Simulation summary

We ran DD-r2SCANH with spin-orbit coupling on CaBe4CdAs4 [P-3m1] and found that its calculated band gap is 0.8 eV.
We ran r2SCAN on HfTi2N3 [P-3m1] (on the lattice of HfZr2N3) and found that its density of states within about 0.2 eV of the Fermi level is 0.442 states/eV per atom.